## zinc-blende GaP
HSE results
calculated Eg: 2.2 eV
experiment: band gap 2.26 eV (cubic, 300 K)

## trigonal MgMn2Sb2 (P-3m1, no. 164)
HSE results
calculated Eg: 1.0 eV

## trigonal BaSb2O6 (P-31m, no. 162)
evGW0 results
calculated Eg: 5.8 eV

## cubic CdSe (F-43m, no. 216), -1.6% uniaxial strain along [001]
LDA results
calculated Eg: 0.5 eV
experiment: unstrained CdSe (zincblende, F-43m): band gap 1.7 eV (300 K)